We ran DFT (PBEsol) on orthorhombic Al1 As2 In2 Sb1 [Imm2] and found that its volume of the conventional unit cell is 340.4 Å³, its number of atoms in the cell is 12 and its volume per atom is 28.36 Å³.
When orthorhombic Hf4 Mn1 Ru1 [Pmmn] is calculated with r2SCAN meta-GGA, the unit cell volume is 218.0 Å³, the number of formula units Z is 2 and the volume per atom is 18.16 Å³.
We ran SevenNet-0 (machine-learned potential) on MgSnSb2 [R3m] and found that its unit-cell volume (hexagonal axes) is 429.7 Å³ and its number of formula units Z is 3.
When Na2Hf(OH)6 [R-3] is calculated with r2SCAN+rVV10, the unit cell volume (hexagonal axes) is 423.9 Å³ and the number of atoms in the cell is 45.
We ran SevenNet-0 (machine-learned potential) on Cu3TeS3Cl [R3m] and found that its cell volume V (hexagonal axes) is 491.5 Å³, its number of atoms in the cell is 24 and its volume per atom is 20.48 Å³.
When tetragonal ordered CsBa<sub>0.5</sub>Sr<sub>0.5</sub>Bi [P-4m2] is calculated with PBE0+SOC, the unit cell volume is 319.8 Å³ and the number of atoms in the cell is 6.
We ran DFT (PBE) on monoclinic Cd1 Mg5 O6 [Cm] and found that its cell volume is 313.5 Å³, its number of formula units Z is 2 and its volume per atom is 13.06 Å³.
When hexagonal Mg3 Rh1 [P6<sub>3</sub>/mmc] is calculated with r2SCAN meta-GGA, the unit cell volume (Z = 2) is 148.9 Å³ and the volume per atom is 18.61 Å³.
We ran DFT (PBE) on Cu2In5 [I4/mmm] and found that its cell volume is 308.0 Å³, its number of atoms in the cell is 14 and its volume per atom is 22.00 Å³.
We ran r2SCAN meta-GGA on RhBF6 [P-1] and found that its conventional cell volume (32 atoms) is 391.0 Å³ and its volume per atom is 12.22 Å³.
When orthorhombic Ag1 Cu1 F8 Sr2 [Fmmm] is calculated with r2SCAN meta-GGA, the unit-cell volume (Z = 4) is 710.7 Å³.
We ran optB88-vdW on SnSSe [I212121] (remark: doubtful: it relaxed to a cell whose proportions differ from the given one's by over 8%) and found that its unit cell volume (12 atoms) is 358.0 Å³.
When orthorhombic Ir2 La1 Ta2 [Fmmm] is calculated with MACE-MPA-0 (machine-learned potential), the cell volume V (20 atoms) is 433.5 Å³.
When Nb11Cr [Cmmm] is calculated with HSE06 hybrid DFT, the volume of the conventional unit cell (24 atoms) is 414.9 Å³.
When orthorhombic ordered Cs<sub>2</sub>AgP<sub>0.5</sub>As<sub>0.5</sub> [Amm2] is calculated with MS1, the unit cell volume (16 atoms) is 594.4 Å³ and the volume per atom is 37.15 Å³.
When hexagonal O1 Se2 Ti2 [P6<sub>3</sub>/m] is calculated with HSE06+D3, the unit cell volume is 516.9 Å³ and the number of atoms in the cell is 30.
When MgPt4ZnAl2 [R-3m] is calculated with r2SCAN meta-GGA, the unit-cell volume (hexagonal axes, 24 atoms) is 348.7 Å³ and the volume per atom is 14.53 Å³.
We ran r2SCAN meta-GGA on SrInAl [Pnma] and found that its volume of the unit cell (12 atoms) is 328.1 Å³ and its volume per atom is 27.34 Å³.
When tetragonal Cu2 Li1 Ta1 Te4 [P-42m] is calculated with r2SCAN meta-GGA, the unit cell volume (8 atoms) is 233.6 Å³.
We ran SevenNet-0 (machine-learned potential) on ZrGa2-type TiAl<sub>2</sub> and found that its volume of the unit cell is 191.9 Å³, its number of formula units Z is 4 and its volume per atom is 15.99 Å³.
We ran DFT (PBEsol) on Y2Ga3AlN6 [Cm] and found that its volume of the conventional unit cell is 312.2 Å³ and its number of atoms in the cell is 24.
When trigonal Mo3 Se7 Te1 Ti1 [P3m1] is calculated with r2SCAN+D3(BJ), the cell volume V (Z = 1) is 256.8 Å³.
We ran DFT-LDA on hexagonal Ga2 Se1 Te1 [P6<sub>3</sub>mc] and found that its unit-cell volume is 209.4 Å³ and its number of formula units Z is 2.
We ran r2SCAN+rVV10 on triclinic C<sub>10</sub>H<sub>8</sub>N<sub>2</sub>O<sub>4</sub>Zn [P-1] and found that its volume of the unit cell is 480.0 Å³ and its number of atoms in the cell is 50.